Simulation summary

We ran r2SCAN, harmonic on Sc9Co4Ga2Si in #123 and found that its r2SCAN first phonon gap ω_top/ω_bottom (no gap = 1) is 1, its zero-point energy (r2SCAN) is 33.0 meV atom⁻¹ and its phonon entropy at 298 K calculated with r2SCAN is 498 J/(mol K).